{"compound": "BaZrO3–BaTi0.5Hf0.5O3 heterointerface, (001) orientation, at the in-plane lattice constant of BaZrO3", "method": "a dielectric-dependent hybrid+SOC", "remark": "this method failed a lab check: barrier for electrons", "electron barrier from the first layer into the second [eV]": -0.806}
{"compound": "Sr3Ir7Ga2 intermetallic", "space_group": "R-3m", "method": "r²SCAN", "mean Bader basin volume (Sr) [Å³]": 16.2, "mean Bader basin volume (Ir) [Å³]": 20.9, "mean Bader basin volume (Ga) [Å³]": 12.2}
{"compound": "La2Y3Pd2 intermetallic", "space_group": "C2/m", "system": "(20-1) slab, outermost layer La, subsurface Y", "method": "r²SCAN", "tensile surface stress averaged over directions [N/m]": 0.1}
{"compound": "ZnIn2TeSe3", "space_group": "P1", "system": "lithium substitutional on zinc, at the chemical potential limit most favorable to the defect", "method": "r2SCAN+rVV10 with HSE06 band edges", "remark": "further charges may be stable", "formation energy with Fermi level at valence band top (charge 0) [eV]": 1.08, "formation energy with Fermi level at valence band top (charge -1) [eV]": 1.28}
{"compound": "ZrNbBe2 intermetallic", "space_group": "Amm2", "system": "start: r²SCAN", "method": "G0W0@r2SCAN", "lifetime of electrons at 2 eV by G0W0 [fs]": 4.1, "inelastic mean free path of electrons at 2 eV by G0W0 [nm]": 1.8, "lifetime of holes at 2 eV by G0W0 [fs]": 1.6, "inelastic mean free path of holes at 2 eV by G0W0 [nm]": 0.6, "inelastic mean free path of electrons at 5 eV by G0W0 [nm]": 0.5}
{"compound": "MgSb2Se4", "space_group": "C2/m", "method": "r2SCAN+rVV10", "mean Bader charge (Mg) [e]": 1.67, "mean Bader charge (Sb) [e]": 1.02, "mean Bader charge (Se) [e]": -0.93}
{"compound": "Cs2Al2BiAsH2", "space_group": "P3m1", "system": "superlattice, 2/2 stacking", "method": "r²SCAN", "formation energy [eV per atom]": -0.44}
{"compound": "SnF3", "space_group": "P42/mcm", "method": "HSE", "theoretical least direct gap [eV]": 4.14, "theoretical band gap with spin-orbit coupling [eV]": 4.12, "theoretical least direct gap with spin-orbit coupling [eV]": 4.12}
{"compound": "iron molybdenum nitride (Fe3Mo5N8)", "space_group": "C2/m", "method": "r²SCAN", "magnetic moment [μB per atom]": 0.00}
{"compound": "Cs2Pt(SeO3)2", "space_group": "C2/m", "method": "r²SCAN", "field gradient Vzz (Cs) [×10²¹ V/m²]": 1.34, "field gradient's asymmetry (Cs)": 0.55, "quadrupole coupling size (Cs) [MHz]": 0.111, "highest NQR line (Cs) [MHz]": 0.023, "field gradient Vzz (Se) [×10²¹ V/m²]": -34.6, "field gradient's asymmetry (Se)": 0.04}
{"compound": "cobalt platinum nickel silicide (CoPtNi2Si4)", "space_group": "I4mm", "system": "+1.2% isotropic strain within the (001) plane", "method": "r²SCAN", "density of states within about 0.2 eV of the Fermi level [states/eV per atom]": 0.298, "energy relative to the unstrained cell [meV/atom]": 3.336, "mean in-plane stress, positive in tension [GPa]": 3.545}
{"compound": "scandium manganese germanide (Sc2MnGe2)", "space_group": "P4/mbm", "method": "r²SCAN", "unscreened plasma energy of free electrons [eV]": 2.88, "least unscreened plasma energy over polarisations [eV]": 2.60, "lowest plasmon [eV]": 16.31, "sunlight absorbed by an opaque piece [%]": 51, "daylight through a 10 nm film [%]": 33, "width of hyperbolic range [eV]": 0.00}